* orthorhombic Rb3IO5 in Cmcm, no. 63: r²SCAN mean Bader basin volume V_Bader of Rb 25.8 Å³, mean Bader basin volume V_Bader of I 10.8 Å³, mean Bader basin volume V_Bader of O 17.4 Å³
* La2PdZn4Al3 in P-4m2: r²SCAN mean Bader basin volume V_Bader of La 23.1 Å³, mean Bader basin volume V_Bader of Pd 22.2 Å³, mean Bader basin volume V_Bader of Zn 21.3 Å³, mean Bader basin volume V_Bader of Al 14.9 Å³
* BaSrPbO4 in Cmcm: r²SCAN mean Bader basin volume V_Bader of Ba 24.2 Å³, mean Bader basin volume V_Bader of Sr 18.6 Å³, mean Bader basin volume V_Bader of Pb 12.8 Å³, mean Bader basin volume V_Bader of O 15.8 Å³
* cubic intermetallic Ag2ZrIn in Fm-3m, no. 225: r²SCAN mean Bader basin volume V_Bader of Ag 20.9 Å³, mean Bader basin volume V_Bader of Zr 15.4 Å³, mean Bader basin volume V_Bader of In 20.0 Å³